Q: What does r²SCAN give for diopside-type CaMgGe2O6?
A: The molar heat capacity at constant volume at 50 K is 20 J/(mol K), the molar heat capacity at constant volume at 100 K is 70 J/(mol K), the molar heat capacity at constant volume at 200 K is 143 J/(mol K), the molar heat capacity at constant volume at 298 K is 183 J/(mol K), the molar heat capacity at constant volume at 600 K is 227 J/(mol K) and the molar heat capacity at constant volume at 1000 K is 241 J/(mol K).

Q: What does r²SCAN give for O9 P2 Te2 in No. 9?
A: The molar heat capacity at constant volume at 50 K is 39 J/(mol K), the molar heat capacity at constant volume at 100 K is 96 J/(mol K), the molar heat capacity at constant volume at 200 K is 172 J/(mol K), the molar heat capacity at constant volume at 298 K is 218 J/(mol K), the molar heat capacity at constant volume at 600 K is 285 J/(mol K) and the molar heat capacity at constant volume at 1000 K is 308 J/(mol K).